PdSb2(100) deposited on TiAlN2(001) [rock salt (100)] by r²SCAN+rVV10 -> work of separation 1.43 J/m², shortest distance across 2.76 Å, contact potential 2.95 eV
WSSe on MoTeS by HSE06 with r²SCAN's spin-orbit shift -> calculated lower sheet's gap 1.49 eV, calculated upper sheet's gap 1.90 eV
NpNaPo2 [R-3m, rhombohedral] by r²SCAN+rVV10 -> nearest neighbours (Np–Po) 3.24 Å, nearest neighbours (Na–Po) 3.30 Å
Ti3N2 [P-3m1, trigonal] by r²SCAN -> states at the Fermi level per eV per atom of its element (Ti 3d) 0.99, states at the Fermi level per eV per atom of its element (N 2p) 0.11
MnV4O12 [C2] by r²SCAN+U -> energy of formation -2.15 eV per atom
Rb2NiPt2O6 [C2/m] by r²SCAN+U -> hole mass (at 4° from a) 3.8 m_e, hole mass (along b) 4.7 m_e, hole mass (at 4° from the normal to the ab plane) 16 m_e
LiAl5Sb5I [Pmn21] by HSEsol -> net moment 0.00 μB per atom
LaPd4Zn8 [I4/mmm] by r²SCAN -> reflectance (450 nm) 54 %, reflectance (550 nm) 61 %, reflectance (633 nm) 69 %, reflectance (650 nm) 70 %
TiK2O3 [Cmcm, orthorhombic], fluorine replacing oxygen (F_O), Wyckoff position 8e at (0.37, 0, 0) by r²SCAN with HSE06 band edges -> emission width at 300 K (hole capture at charge 0) 0.52 eV
K2CsAt3 [P-3m1, trigonal], (11-20) slab, t_film = 10.4 Å by HSE -> mean distance to the nearest neighbour 3.620 Å, distance between the film's outermost nuclei 8.217 Å, shortest distance between two atoms 3.533 Å
IrK3Rb2O6 [C2/m, monoclinic] by r²SCAN -> hole mass (at 14° from the normal to the ab plane) 16 m_e, hole mass (along b) 26 m_e, hole mass (at 14° from a) 28 m_e
Rb2SrThSe4 [P2/m] by r²SCAN+rVV10 -> energy above hull 1 meV/atom, cohesive energy 4.56 eV/atom, density 5.01 g/cm³, formation energy with spin-orbit coupling -1.966 eV/atom
C7H5BrO2 [C2/c] by r²SCAN+rVV10 -> energy above hull 227 meV/atom, cohesive energy 5.12 eV/atom, density 2.09 g/cm³
Bi2Fe2O7 [Fd-3m] by r²SCAN+U -> absorption of a small sphere in water (400 to 700 nm) 12 μm²/μm³, absorption of a small sphere in water (700 to 1350 nm) 8.8 μm²/μm³
C12H22O6Zn [P-1, triclinic] by r²SCAN+rVV10 -> energy above hull 138 meV/atom, cohesive energy 4.40 eV/atom, density 1.55 g/cm³
Pd15Ca2Sr2 [R-3m, rhombohedral] by r²SCAN -> states at the Fermi level 0.90 per eV per atom